We ran r²SCAN+rVV10 with HSE06 band edges on Ir(111) on HfSiO4(100) (zircon structure) and found that its E<sub>c</sub> − E<sub>F</sub> at the interface is 3.14 eV. Measurements on Nb on GaN find a Schottky barrier for electrons of 0.63 eV (n-type, ideality factor 1.5). When the bcc Nb(100)/hexagonal GaN(10-10) interface is calculated with r²SCAN+rVV10 with HSE06 band edges (remark: this method failed a lab check: a barrier's change between two metals on one substrate), the E<sub>c</sub> − E<sub>F</sub> at the interface is 0.630 eV and the E<sub>F</sub> − E<sub>v</sub> at the interface is 2.57 eV. When P4/mmm FeNi(100) on Pm-3m SrZrO3(110) is calculated with r²SCAN+rVV10 with HSE06 band edges (remark: this method failed a lab check: a barrier's change between two metals on one substrate), the E<sub>c</sub> − E<sub>F</sub> at the interface is 1.14 eV and the E<sub>F</sub> − E<sub>v</sub> at the interface is 3.71 eV. We ran r²SCAN with HSE06 band edges on RhSn on c-BN(110) (remark: this method failed its lab check) and found that its E<sub>c</sub> − E<sub>F</sub> at the interface is 2.85 eV and its E<sub>F</sub> − E<sub>v</sub> at the interface is 2.93 eV. We ran r²SCAN with hybrid band edges on a GaN channel with an a-Y<sub>0.7</sub>Ga<sub>0.3</sub>O<sub>1.5</sub> dielectric (remark: a learned potential made the glass; this method failed a lab check: barrier for electrons) and found that its barrier height for electrons going from GaN to Y<sub>0.7</sub>Ga<sub>0.3</sub>O<sub>1.5</sub> is 1.231 eV. We ran r²SCAN+rVV10 with HSE06 band edges on the hexagonal TaSi<sub>2</sub>(0001)/triclinic In<sub>4</sub>Sn<sub>3</sub>O<sub>12</sub>(001) interface (remark: this method failed a lab check: a barrier's change between two metals on one substrate) and found that its E<sub>c</sub> − E<sub>F</sub> at the interface is -0.449 eV and its E<sub>F</sub> − E<sub>v</sub> at the interface is 3.23 eV. When HfAl<sub>3</sub>/InGaP<sub>2</sub>(001) is calculated with r²SCAN with HSE06 band edges (remark: this method failed its lab check), the E<sub>c</sub> − E<sub>F</sub> at the interface is 0.77 eV and the E<sub>F</sub> − E<sub>v</sub> at the interface is 0.97 eV. We ran r²SCAN with HSE06 band edges on TiIr<sub>3</sub>/ZnO(10-10) (remark: this method failed its lab check) and found that its E<sub>c</sub> − E<sub>F</sub> at the interface is -0.25 eV and its E<sub>F</sub> − E<sub>v</sub> at the interface is 2.75 eV. We ran r²SCAN with HSE06 band edges on Na/InGaP<sub>2</sub>(110) (remark: this method failed a lab check: a barrier's change between two contacts on one III–V crystal; this method failed a lab check: a barrier's change between two nitrides or other such compounds on Si or Ge) and found that its E<sub>c</sub> − E<sub>F</sub> at the interface is 0.55 eV and its E<sub>F</sub> − E<sub>v</sub> at the interface is 1.18 eV. We ran r²SCAN+rVV10 with HSE06 band edges on the cubic VN(100)/orthorhombic BiInO<sub>3</sub>(010) interface, coincidence cell 3 (remark: this method failed a lab check: a barrier's change between two metals on one substrate) and found that its E<sub>c</sub> − E<sub>F</sub> at the interface is 1.54 eV and its E<sub>F</sub> − E<sub>v</sub> at the interface is 2.30 eV. We ran r²SCAN with HSE06 band edges on YRh2 on AlN(10-10) (remark: this method failed its lab check) and found that its E<sub>c</sub> − E<sub>F</sub> at the interface is 3.07 eV and its E<sub>F</sub> − E<sub>v</sub> at the interface is 2.54 eV. We ran r²SCAN with HSE06 band edges on Sn on ZnS(001) (remark: this method failed a lab check: a barrier's change between two contacts on one III–V crystal; this method failed a lab check: a barrier's change between two nitrides or other such compounds on Si or Ge) and found that its E<sub>c</sub> − E<sub>F</sub> at the interface is 1.35 eV and its E<sub>F</sub> − E<sub>v</sub> at the interface is 2.01 eV. When Fddd TiGe2(111) on I4/mmm Ba2ZrS4(001) is calculated with r²SCAN+rVV10 with HSE06 band edges (remark: this method failed a lab check: a barrier's change between two metals on one substrate), the E<sub>c</sub> − E<sub>F</sub> at the interface is -0.62 eV and the E<sub>F</sub> − E<sub>v</sub> at the interface is 1.98 eV. When Hf(0001) in contact with MgO(001) is calculated with r²SCAN+rVV10 with HSE06 band edges, the E<sub>c</sub> − E<sub>F</sub> at the interface is 2.42 eV. We ran r²SCAN with HSE06 band edges on Er<sub>3</sub>Si<sub>5</sub>/Si(001), with O segregation (remark: this method failed its lab check; 4f levels left out) and found that its E<sub>c</sub> − E<sub>F</sub> at the interface is 0.27 eV and its E<sub>F</sub> − E<sub>v</sub> at the interface is 0.85 eV. When CoSi<sub>2</sub>(111)/Si(111) interface (type B) with interstitial H (1.95 x 10^14 cm^-2) is calculated with r2SCAN (remark: a lone dopant may differ; an idealized interface; this method failed its lab check), the n-type Schottky barrier height is 0.69 eV and the valence-band Schottky barrier is 0.09 eV. When Cr(110) in contact with baddeleyite-type HfO<sub>2</sub>(−111) is calculated with r²SCAN+rVV10 with HSE06 band edges, the E<sub>c</sub> − E<sub>F</sub> at the interface is 1.52 eV. When Cmcm NbB(111) on P63mc InN(10-10) is calculated with r²SCAN+rVV10 with HSE06 band edges (remark: this method failed a lab check: a barrier's change between two metals on one substrate), the E<sub>c</sub> − E<sub>F</sub> at the interface is -0.52 eV and the E<sub>F</sub> − E<sub>v</sub> at the interface is 1.20 eV. When PdSi on InAs(001) is calculated with r²SCAN with HSE06 band edges (remark: this method failed a lab check: a barrier's change between two contacts on one III–V crystal; this method failed a lab check: a barrier's change between two nitrides or other such compounds on Si or Ge), the E<sub>c</sub> − E<sub>F</sub> at the interface is -0.39 eV and the E<sub>F</sub> − E<sub>v</sub> at the interface is 0.63 eV. When the tetragonal TaO<sub>2</sub>(101)/orthorhombic BaZnF<sub>4</sub>(110) interface is calculated with r²SCAN+rVV10 with HSE06 band edges (remark: this method failed a lab check: a barrier's change between two metals on one substrate), the E<sub>c</sub> − E<sub>F</sub> at the interface is 0.80 eV and the E<sub>F</sub> − E<sub>v</sub> at the interface is 6.36 eV. We ran r²SCAN with HSE06 band edges on NiSi<sub>2</sub>/GaP(001) (remark: this method failed a lab check: a barrier's change between two contacts on one III–V crystal; this method failed a lab check: a barrier's change between two nitrides or other such compounds on Si or Ge) and found that its E<sub>c</sub> − E<sub>F</sub> at the interface is 1.59 eV and its E<sub>F</sub> − E<sub>v</sub> at the interface is 0.64 eV. When P63/mmc Zn(10-10) on P2/c InTaO4(010) is calculated with r²SCAN+rVV10 with HSE06 band edges (remark: this method failed a lab check: a barrier's change between two metals on one substrate), the E<sub>c</sub> − E<sub>F</sub> at the interface is 1.52 eV and the E<sub>F</sub> − E<sub>v</sub> at the interface is 3.84 eV. We ran r²SCAN+rVV10 with HSE06 band edges on the Ag(111)/monolayer MoS<sub>2</sub> contact (remark: this method failed a lab check: a barrier's change between two contacts, against spectra) and found that its E<sub>c</sub> − E<sub>F</sub> at the interface is 0.312 eV and its E<sub>F</sub> − E<sub>v</sub> at the interface is 1.765 eV. We ran r²SCAN with HSE06 band edges on CaSi on InAlAs2(110) (remark: this method failed a lab check: a barrier's change between two contacts on one III–V crystal; this method failed a lab check: a barrier's change between two nitrides or other such compounds on Si or Ge) and found that its E<sub>c</sub> − E<sub>F</sub> at the interface is -0.35 eV and its E<sub>F</sub> − E<sub>v</sub> at the interface is 1.71 eV.